Simulation summary

We ran r2SCAN on CoIrNbZn [#216] and found that its modulus of the Co atomic spin moment with SO coupling is 1.59 Bohr magnetons.

When CuF₆HgK₂ [#87] is calculated with r2SCAN+U, the modulus of the Cu atomic spin moment with SO coupling is 0.79 Bohr magnetons.

When AgBr₂Cl₂Tl₂ [#25] is calculated with r2SCAN+rVV10, the modulus of the Ag atomic spin moment with SO coupling is 0.28 Bohr magnetons.

When AgCdPu [#187] is calculated with r2SCAN, the modulus of the Pu atomic spin moment with SO coupling is 5.03 Bohr magnetons.

When HfSc₅Zn₆ [#65] is calculated with r2SCAN, the modulus of the Hf atomic spin moment with SO coupling is 0.27 Bohr magnetons and the net spin magnetisation including spin-orbit coupling is 1.17 μB per formula unit.

When Bi₂CaCs₂Eu [#115] is calculated with r2SCAN+rVV10, the modulus of the Eu atomic spin moment with SO coupling is 6.92 Bohr magnetons.

We ran r2SCAN+U on FeIrO₆Pd [#163] and found that its modulus of the Fe atomic spin moment with SO coupling is 3.82 Bohr magnetons, its modulus of the Ir atomic spin moment with SO coupling is 0.52 Bohr magnetons and its net spin magnetisation including spin-orbit coupling is 3.32 μB per formula unit.

When AgRhNpO6 [P-31c] is calculated with r2SCAN, the modulus of the Rh atomic spin moment with SO coupling is 0.16 Bohr magnetons and the modulus of the Np atomic spin moment with SO coupling is 0.94 Bohr magnetons.

We ran r2SCAN+U on PbFe2(SeO3)4 [P1] and found that its modulus of the Fe atomic spin moment with SO coupling is 4.00 Bohr magnetons.

When MnPt₂Ti [#123] is calculated with r2SCAN, the modulus of the Ti atomic spin moment with SO coupling is 0.78 Bohr magnetons, the modulus of the Mn atomic spin moment with SO coupling is 3.63 Bohr magnetons and the net spin magnetisation including spin-orbit coupling is 2.90 μB per formula unit.

We ran r2SCAN+U on CsNpBr6 [P-31c] and found that its modulus of the Np atomic spin moment with SO coupling is 2.30 Bohr magnetons.

We ran r2SCAN+rVV10 on Ba₂BiMnTe₅ [#36] and found that its modulus of the Mn atomic spin moment with SO coupling is 4.11 Bohr magnetons and its net spin magnetisation including spin-orbit coupling is 4.05 μB per formula unit.

When U3Fe4Ge4 [Immm] is calculated with r2SCAN, the modulus of the U atomic spin moment with SO coupling is 2.12 Bohr magnetons, the modulus of the Fe atomic spin moment with SO coupling is 2.65 Bohr magnetons and the net spin magnetisation including spin-orbit coupling is 2.65 μB per formula unit.

We ran r2SCAN+U on Cl₄O₂PuTl₂ [#12] and found that its modulus of the Pu atomic spin moment with SO coupling is 1.50 Bohr magnetons and its net spin magnetisation including spin-orbit coupling is 1.87 μB per formula unit.

We ran r2SCAN+rVV10 on VSbSe3 [Pnma] and found that its modulus of the V atomic spin moment with SO coupling is 1.83 Bohr magnetons and its net spin magnetisation including spin-orbit coupling is 2.00 μB per formula unit.

We ran r2SCAN on BaYbCu2P2 [P-3m1] and found that its modulus of the Yb atomic spin moment with SO coupling is 0.14 Bohr magnetons.

We ran r2SCAN on MnPt₃ [#139] and found that its modulus of the Mn atomic spin moment with SO coupling is 4.07 Bohr magnetons.

We ran r2SCAN on Au₆InV [#123] and found that its modulus of the V atomic spin moment with SO coupling is 2.64 Bohr magnetons.

When CoIrPd [#59] is calculated with r2SCAN, the modulus of the Co atomic spin moment with SO coupling is 2.05 Bohr magnetons, the modulus of the Pd atomic spin moment with SO coupling is 0.23 Bohr magnetons and the net spin magnetisation including spin-orbit coupling is 2.13 μB per formula unit.

When Eu₂O₇Pt₂ pyrochlore is calculated with r2SCAN, the modulus of the Eu atomic spin moment with SO coupling is 5.91 Bohr magnetons and the net spin magnetisation including spin-orbit coupling is 11.98 μB per formula unit.

We ran r2SCAN+rVV10 on CdNpS₄Tl₂ [#10] and found that its modulus of the Np atomic spin moment with SO coupling is 2.79 Bohr magnetons.

We ran r2SCAN on CrO₆PuZn [#163] and found that its modulus of the Cr atomic spin moment with SO coupling is 2.11 Bohr magnetons, its modulus of the Pu atomic spin moment with SO coupling is 1.51 Bohr magnetons and its net spin magnetisation including spin-orbit coupling is 3.91 μB per formula unit.

We ran r2SCAN+U on Ba3Fe2PtO9 [P-3m1] and found that its modulus of the Fe atomic spin moment with SO coupling is 3.82 Bohr magnetons and its modulus of the Pt atomic spin moment with SO coupling is 0.54 Bohr magnetons.

We ran r2SCAN+U on AgPu2F8 [P-1] and found that its modulus of the Pu atomic spin moment with SO coupling is 3.84 Bohr magnetons and its net spin magnetisation including spin-orbit coupling is 8.71 μB per formula unit.

When sodium uranate(V) [#62] is calculated with r2SCAN+U, the modulus of the U atomic spin moment with SO coupling is 0.86 Bohr magnetons.

We ran r2SCAN on CrPtRh₂ [#119] and found that its modulus of the Cr atomic spin moment with SO coupling is 2.86 Bohr magnetons.

We ran r2SCAN on F₈HgLiPd₂ [#12] and found that its modulus of the Pd atomic spin moment with SO coupling is 0.31 Bohr magnetons.

We ran r2SCAN on Sc4FeIr3 [I4/mmm] and found that its modulus of the Fe atomic spin moment with SO coupling is 2.40 Bohr magnetons.

When CuLi₄O₆Te [#5] is calculated with r2SCAN+U, the modulus of the Cu atomic spin moment with SO coupling is 0.70 Bohr magnetons.

When Cl₈InNpPb₂ [#10] is calculated with r2SCAN+U, the modulus of the Np atomic spin moment with SO coupling is 3.57 Bohr magnetons and the net spin magnetisation including spin-orbit coupling is 3.88 μB per formula unit.

We ran r2SCAN+U on O₆PuSr₂U [#14] and found that its modulus of the U atomic spin moment with SO coupling is 0.89 Bohr magnetons, its modulus of the Pu atomic spin moment with SO coupling is 4.18 Bohr magnetons and its net spin magnetisation including spin-orbit coupling is 5.79 μB per formula unit.

When FeTaTe₂ [#8] is calculated with r2SCAN+rVV10, the modulus of the Fe atomic spin moment with SO coupling is 1.53 Bohr magnetons.